Computed values

1. FeCo₅ (#189): PBEsol lowest ω_opt(Γ) (< 0 if imaginary) 129.1 cm-1
2. Na₂SnTeO₆ (#146): SevenNet-l3i5 (machine-learned potential) lowest ω_opt(Γ) (< 0 if imaginary) 128.7 cm-1